With r2SCAN+rVV10, we obtain for a-HfO2-ZrO2 (35 mol% ZrO2, balance HfO2) (remark: a learned potential made the glass) a mean Born charge of Hf of 5.03 e, a mean Born charge of O of -2.53 e and a mean Born charge of Zr of 5.14 e.

Calculations on Cu2HgGeSe2S2 (space group C2) (absolute temperature 300 K) with r²SCAN yield a median heat-carrier MFP of 56 nm, a median group velocity v_g of the heat carriers of 1.9 km s⁻¹ and a median τ of heat-carrying phonons of 31 ps.

With r2SCAN+rVV10, we obtain for Pt5Se4(001)/cubic GaN(100), coincidence cell 2 (remark: this method failed a lab check: work of separation) a work of separation W_sep of 2.02 J m⁻².

Calculations on La2GdAuO6 (space group P-1) with HSE yield a calculated minimum direct band gap of 3.57 eV and a calculated E_g (with SOC) of 3.40 eV.